First-principles data

Crystal & Space group & Method & Remark & Result \\
\hline
A15 Nb$_{3}$Al & - & DFT (PBEsol) & - & net moment 0.00 μB per formula unit \\
Li$_{2}$RuAl & F-43m & DFT (r2SCAN) & - & net magnetic moment 0.00 μB per formula unit \\
NaVWO6 & F-43m & r2SCAN+U & - & magnetic moment 0.00 μB/formula unit \\
Fe$_{2}$Ni & I4/mmm & WC & - & magnetic moment 5.57 μB/formula unit \\
Ce$_{2}$YCd$_{9}$ & Immm & hybrid DFT (HSE06) & another spin order may be lower & total spin moment 2.11 μB/formula unit \\
Tb$_{2}$Pt$_{12}$Si$_{7}$ & P-3 & DFT (r2SCAN) & 4f moments left out & total spin moment per formula unit 0.00 μB \\
LiPb$_{2}$F$_{5}$ & I4$_{1}$/a & DFT (r2SCAN) & - & net moment per formula unit 0.00 μB \\
Ba2TiNb4O9 & P4/mmm & DFT (r2SCAN) & - & total spin moment per formula unit 0.00 μB \\